First-principles data

When KInH (R-3m) is calculated with r2SCAN+rVV10, the Re(ε) at 633 nm is 7.6 and the imaginary part of the dielectric function at 633 nm is 9.8. We ran r2SCAN+rVV10 on AgGaP2S6 (#61) and found that its 4d orbital population per Ag atom (occupied states) is 9.8, its occupied Ag 4d band centre relative to the VBM is -2.72 eV, its 4s orbital population per Ga atom (occupied states) is 1.0, its occupied Ga 4s band centre relative to the VBM is -8.01 eV, its 4p orbital population per Ga atom (occupied states) is 1.7 and its 3p orbital population per P atom (occupied states) is 2.9. When AgNbO3/BiAl0.25Sc0.75O3 on AgNbO3(001) is calculated with a dielectric-dependent hybrid with spin–orbit coupling, the valence band offset ΔEv (positive if lower in BiAl0.25Sc0.75O3) is -0.0449 eV, the computed band gap Eg of AgNbO3 is 2.26 eV and the computed band gap Eg of BiAl0.25Sc0.75O3 is 3.36 eV. When CsCuHfSSe2 (#63) is calculated with r2SCAN with spin–orbit coupling, the band gap Eg including spin-orbit coupling (r2SCAN) is 0.75 eV.